1. Y₂MnF₈ (C2/m): r²SCAN+U and HSE06 highest polar longitudinal frequency 530 cm-1
2. wakefieldite (YVO₄): r²SCAN highest polar longitudinal frequency 968 cm-1
3. Ca2MgAs2 (Cmc21): r²SCAN and r²SCAN+rVV10 highest polar longitudinal frequency 334 cm-1
4. CoMn3O8 (R-3m): r²SCAN+U+rVV10 and HSE06 highest polar longitudinal frequency 719 cm-1
5. YAgSe2 (P212121): r²SCAN highest polar longitudinal frequency 229 cm-1
6. calcite-type GaBO₃: r²SCAN highest polar longitudinal frequency 1421 cm-1
7. Ga₂GeO₄F₂ (Pnma): r²SCAN highest polar longitudinal frequency 856 cm-1
8. rock-salt CsCl: r²SCAN and r²SCAN+rVV10 highest polar longitudinal frequency 161 cm-1 [observed: CsCl (Pm-3m): zone-centre LO phonon 164 cm⁻¹]
9. Cs₂Se (Pnma): r²SCAN and r²SCAN+rVV10 highest polar longitudinal frequency 141 cm-1
10. Ga₃AsSe₃ (Cm): r²SCAN and r²SCAN+rVV10 highest polar longitudinal frequency 307 cm-1
11. ZnTeO₃ (Pbca): r²SCAN highest polar longitudinal frequency 783 cm-1
12. Nb₂O₂F₃ (C2/c): r²SCAN and HSE06 highest polar longitudinal frequency 788 cm-1